First-principles data

formula  space group  case  functional  result
monoclinic HfNb2MoC4  C2/m, no. 12  (010) surface, slab thickness = 4.7 Å  r²SCAN  mean NN distance 2.126 Å; slab thickness d between the centres of the outermost atoms 3.215 Å; shortest interatomic distance 2.079 Å
YRh2Zn4  P42/mnm  (100) surface, 3.7 Å film  r²SCAN  mean NN distance 2.480 Å; slab thickness d between the centres of the outermost atoms 3.514 Å; shortest interatomic distance 2.412 Å
trigonal Ta2NbWC2  P3m1, no. 156  (11-20) surface, slab thickness = 7.7 Å  r²SCAN  mean NN distance 2.112 Å; slab thickness d between the centres of the outermost atoms 6.165 Å; shortest interatomic distance 2.034 Å
Hf3S5Te  P31m  sheet, 2 layers  HSE06+D3  mean NN distance 2.568 Å; z_max − z_min of the atomic positions 9.698 Å; mean layer spacing 6.401 Å
tetragonal Y2ScIn2  P4/mbm, no. 127  (100) surface, slab thickness = 15.6 Å  r²SCAN  mean NN distance 3.030 Å; slab thickness d between the centres of the outermost atoms 14.19 Å; shortest interatomic distance 2.878 Å
cubic K2PdH6  Fm-3m, no. 225  lattice fixed to that of Rb2PdH6  r²SCAN  mean NN distance 1.949 Å; avg. NN distance at the K site (12 neighbors) 3.056 Å